DFT results

## trigonal SnPbSSe (space group P3m1)
revTPSS results
conventional cell volume (Z = 1): 109.7 Å³